Simulation summary

r2SCAN run on Cu3Al2 [I4/mmm] finished: volume of the conventional unit cell (10 atoms) = 125.1 Å³, volume per atom = 12.51 Å³
rVV10 run on Ni5GaSe2 [I4/mmm] finished: volume of the conventional unit cell (16 atoms) = 242.7 Å³
PET-OMat-S (machine-learned potential) run on CoPt4Ni3 [I4/mmm] finished: volume of the conventional unit cell (16 atoms) = 213.7 Å³, volume per atom = 13.36 Å³
r2SCAN run on Cu4Au3Al4 [I4/mmm] finished: volume of the conventional unit cell = 310.9 Å³, number of atoms in the cell = 22
MACE-MPA-0+D3(BJ) (machine-learned potential) run on Y2InN3 [P4/mmm] finished: volume of the conventional unit cell = 167.9 Å³, number of formula units Z = 2
r2SCAN run on Cd3ZnTe4 [Pmm2] finished: volume of the conventional unit cell = 267.7 Å³, number of formula units Z = 1, volume per atom = 33.46 Å³
PBEsol run on Zn3S2Te [R3m] finished: volume of the conventional unit cell (hexagonal axes) = 395.6 Å³, number of formula units Z = 3, volume per atom = 21.98 Å³
r2SCAN run on PbSn3SeS3 [Amm2] finished: volume of the conventional unit cell (16 atoms) = 419.1 Å³
PBEsol run on BaMgCdGa2 [F222] finished: volume of the conventional unit cell = 1470 Å³, number of formula units Z = 12
r2SCAN+SOC run on Sc4BiSb3Se4 [I4mm] finished: volume of the conventional unit cell = 593.4 Å³, number of atoms in the cell = 24
B3LYP run on Ta3NbAs4 [C2] finished: volume of the conventional unit cell = 286.4 Å³, number of formula units Z = 2
HSEsol run on Hf2Zr2As [P-3m1] finished: volume of the conventional unit cell = 108.4 Å³, number of formula units Z = 1, volume per atom = 21.68 Å³